Computed values

| Formula | Space group | Functional | Mean atomic volume [A^3/atom] |
|---|---|---|---|
| HfTi2C2 | P3m1 | PET-OMat-S (machine-learned potential) | 13 |